DFT results

According to HSE06+D3(BJ), monoclinic InAlS3 (C2/m) has a volume of the unit cell of 443.9 Å³ and a number of formula units Z of 4.